{"formula": "Sm3Co6Sn5", "sg": "Immm", "xc": "r2SCAN meta-GGA", "Sm-5d N(EF) per eV per Sm atom": 0.60, "Co-3d N(EF) per eV per Co atom": 0.87, "Sn-5s N(EF) per eV per Sn atom": 0.029, "Sn-5p N(EF) per eV per Sn atom": 0.30}
{"formula": "double perovskite Sr2AlNbO6", "xc": "r2SCAN meta-GGA", "r2SCAN band gap without spin-orbit coupling [eV]": 3.50}